First-principles data

| crystal | space group | system | theory | remark | result |
|---|---|---|---|---|---|
| cubic BeCd3S4 | P-43m | - | r²SCAN | signs depend on the cell's orientation | piezoelectric strain tensor component d14 6.6 pC/N |
| monoclinic Cu2Sr | C2/m | - | r²SCAN | - | hyperbolic spectral bandwidth Δ(ħω) 0.00 eV; mean imaginary dielectric constant ε₂ due to interband transitions at wavelengths of 800 to 2500 nm 31 |
| monoclinic Sn9TiO20 | C2/m | interstitial Ti | r²SCAN with HSE06 band edges | further charges may be stable | (3+/4+) charge transition level above the VBM 2.36 eV |
| triclinic La3Ba4F17 | P1 | Mg substituting for La, 1a position with (x, y, z) = (0.34, 0.21, 0.91) | DD-RSH-CAM | - | (0/+) charge transition level above the VBM 1.59 eV; (0/+) charge transition level below the CBM 9.94 eV; (-/0) charge transition level above the VBM 3.29 eV; (-/0) charge transition level below the CBM 8.25 eV |